r²SCAN+rVV10 gives La3RuON4 [P4/mbm] (remark: the magnetic order is undecided) a net moment of 0.00 μB/atom.
r2SCAN gives LaHo2S4 [Cmcm] (remark: 4f moments left out) a net moment of 0.00 μB/atom.
r²SCAN+rVV10 gives CsGd2CuSeS3 [Cmcm] a net moment of 0.00 μB/atom.
r2SCAN predicts that LaCo2Zn [Pmma] has a net moment of 0.76 μB/atom.
r2SCAN gives La3PdZn2 [P4/mmm] a net moment of 0.03 μB/atom.
r2SCAN gives Pr3Ni2Sn7 [Cmmm] (remark: 4f moments left out) a net moment of 0.00 μB/atom.
r2SCAN predicts that NiPt12Cu6 [R-3] has a net moment of 0.07 μB/atom.
r2SCAN predicts that Mg9V2O12 [C2/m] has a net moment of 0.00 μB/atom.